DFT results

Crystal & Symmetry & Case & Method & Remark & Result & experimental value \\
\hline
monoclinic Y3Au4Ga2 & C2/m & - & r2SCAN & - & E_form -0.89 eV/atom & - \\
LuBiPo3 & R3m & temperature: 300 & Boltzmann equation in r2SCAN+rVV10 & - & average lattice thermal conductivity at 300 K from the Boltzmann transport equation with r2SCAN 1.57 W/m-K; smallest principal value of the lattice thermal conductivity tensor at 300 K from r²SCAN with van der Waals interactions 0.85 W/m-K; anisotropy factor κ_lat(max)/κ_lat(min) at T = 300 K from the BTE with the r2SCAN meta-GGA 2.26; mean phonon Γ/ω (r2SCAN+vdW, 300 K) 1.6 %; Wigner coherence term as a fraction of the total lattice thermal conductivity at 300 K (r2SCAN, Boltzmann transport) 2.81 % & - \\
tetragonal cadmium telluride & I4/mmm & - & LAK & - & electronic density of states near the Fermi level (within about 0.2 eV) 0.218 states/eV per atom; mean Fermi speed 4.334 10⁵ m/s & - \\
tetragonal YGaAl2N4 & P-42m & - & PBEsol & - & ε(0) 11.2 & - \\
Cu16Ta9Nb6WO48 & C2 & neutral O vacancy, O-rich & r2SCAN & - & energy of formation 4.79 eV & - \\
Rb2WOCl5 & I4mm & +0.75% uniaxial strain along [001] & r2SCAN & - & unit cell dimension a 6.966 Å; unit-cell edge length c 10.07 Å; ρ 3.725 g/cm^3; mean nearest-neighbor separation 2.499 Å; smallest first-neighbour distance of oxygen 1.705 Å; longest O–X distance (X = first-shell neighbor) 1.705 Å & - \\
rhombohedral Ag3NSeO3 & R3c & carbon replacing nitrogen (C(N)), reservoirs: phases into which the host would decompose & r2SCAN with HSE06 band edges & - & midgap formation energy 4.14 eV & - \\
monoclinic Ba2NdPaAs4 & P2/m & - & r2SCAN+rVV10 shifted to the HSE06 gap & 4f levels left out & calculated absorption onset energy minus bandgap 0.26 eV; direct-transition absorption onset at α = 10 × 10⁴ cm⁻¹ 1.23 eV; α at 589 nm (direct transitions only) 36 per μm; maximum theoretical PV efficiency for a 0.5-micrometer-thick absorber (direct absorption only) 8.1 % & - \\
rhombohedral ThPuBr6 & R-3 & - & r2SCAN+rVV10 & - & hole effective mass in the ab plane 34 m₀; hole effective mass along the c axis 17 m₀ & - \\
FeTe3O7Cl & P21/c & - & r2SCAN+U+rVV10 & - & Fe 3d orbital occupancy per atom 5.7; Fe 3d-band center vs. VBM (occupied states) -5.72 eV; Te 5s orbital occupancy per atom 1.4; Te 5s-band center vs. VBM (occupied states) -8.18 eV; Te 5p orbital occupancy per atom 1.8; Te 5p-band center vs. VBM (occupied states) -4.40 eV & - \\
orthorhombic NbWGe2Si2 & Cmmm & - & r2SCAN & - & electrical resistivity at 300 K 14.8 uOhm cm & - \\
Ra2Al2O5 & Ima2 & - & r2SCAN shifted to the HSE06 gap & - & direct-transition absorption onset at α = 1 × 10⁴ cm⁻¹ 4.07 eV; calculated absorption onset energy minus bandgap 0.13 eV; direct-transition absorption onset at α = 10 × 10⁴ cm⁻¹ 5.19 eV; α at 589 nm (direct transitions only) 0.00 per μm; maximum theoretical PV efficiency for a 0.5-micrometer-thick absorber (direct absorption only) 0.0 % & - \\
tetragonal diiron boride & I4/mcm & - & PBEsol & - & spin-resolved e-ph coupling parameter λ (minority spin) 0.66; transport e-ph coupling strength of minority-spin electrons 0.70 & - \\
monoclinic CaGeP2 & C2/c & - & r2SCAN & - & E above hull 75 meV atom⁻¹; crystal binding energy relative to isolated atoms 3.83 eV/atom; ρ 3.23 g/cm^3 & - \\
monoclinic CuAl(10-1) on a rhombohedral Ti2O3(11-20) substrate & - & - & r2SCAN+rVV10 & - & ideal work of separation (W_sep) 1.33 J/m^2; shortest nearest-neighbor distance across the interface 1.78 Å; work function of CuAl minus that of Ti2O3 0.75 eV & - \\
monoclinic LiAlAs2O7 & C2 & - & r2SCAN & - & E above hull 0.0 meV atom⁻¹; crystal binding energy relative to isolated atoms 4.78 eV/atom; ρ 4.13 g/cm^3 & LiAlAs2O7 (monoclinic): density = 4.146 g/cm³ (calculated from lattice parameters, X-ray) \\